First-principles data

1. rhombohedral ScIn2AlO6 in R3: r2SCAN average volume per atom 11.2 A^3/atom
2. tetragonal Li2NpCl6 in P42/mnm: r²SCAN+U energy above hull (E_hull) 0.0 meV/atom, volumetric mass density 3.52 g/cm³
3. orthorhombic Hf5ZrZn6 in Immm: r2SCAN interband ε2 at 0.5 eV 42, interband ε2 at 0.75 eV 37, interband ε2 at 1 eV 29, interband ε2 at 1.25 eV 24, interband ε2 at 1.5 eV 27, interband ε2 at 2 eV 27
4. monoclinic C6Cl6 in P21/c: HSE06+BSE Eb^exc of the direct-exciton ground state 1.323 eV, BSE refractive index at 589 nm 1.959